First-principles data

crystal & method & remark & energy with respect to the hexagonal close-packed structure [meV per atom] \\
\hline
omega-phase Ti & PW91 & doubtful: it includes the strain energy of another functional's geometry & -5.99 \\